Computed values

Crystal; Space group; Functional; Remark; Result
beta-W-type InNb3; -; r2SCAN meta-GGA; -; total magnetic moment 0.00 μB/formula unit
Ba2NiP2; I4/mmm; AM05; another spin order may be lower; magnetic moment 1.03 μB per formula unit
tetragonal PtK3H5; P4/mbm, No. 127; r2SCAN meta-GGA; -; net moment per formula unit 0.00 μB
monoclinic NiCuF7; C2/c, No. 15; r2SCAN meta-GGA; -; total spin moment 0.00 μB per formula unit